## trigonal Co2BiO6 [P-31m, trigonal]
r²SCAN+rVV10 results
net moment: 1.37 μB/formula unit

## tetragonal Mn3Cu3Sn2 [P4mm, tetragonal]
LDA (VWN) results
remark: another spin order may be lower
net moment: 7.22 μB/formula unit